{"compound": "RbBiO3", "space_group": "Pm-3m", "method": "DFT-r2SCAN", "volume of the conventional unit cell (Z = 1) [Å³]": 76.50}
{"compound": "CaCo3Si6", "space_group": "Cmcm", "method": "DFT-PBE", "volume of the conventional unit cell (Z = 4) [Å³]": 584.0}
{"compound": "Ba2YPdO6", "space_group": "Fm-3m", "method": "DFT-r2SCAN", "volume of the conventional unit cell [Å³]": 581.6, "number of atoms in the cell": 40, "volume per atom [Å³]": 14.54}
{"compound": "LaLi5", "space_group": "F-43m", "method": "DFT-PBEsol", "volume of the conventional unit cell (24 atoms) [Å³]": 540.6, "volume per atom [Å³]": 22.52}
{"compound": "HfPdGa", "space_group": "P-6m2", "method": "PBEsol+SOC", "volume of the conventional unit cell [Å³]": 49.48, "number of formula units Z": 1, "volume per atom [Å³]": 16.50}
{"compound": "Ta2NbRu3", "space_group": "P4/mmm", "method": "DFT-PBE", "volume of the conventional unit cell [Å³]": 96.58, "number of formula units Z": 1}
{"compound": "CaIn4P4", "space_group": "P-3m1", "method": "DFT-r2SCAN", "volume of the conventional unit cell (Z = 1) [Å³]": 227.9}
{"compound": "K2CaPbCl6", "space_group": "Fm-3m", "method": "DFT-r2SCAN", "volume of the conventional unit cell (40 atoms) [Å³]": 1334, "volume per atom [Å³]": 33.36}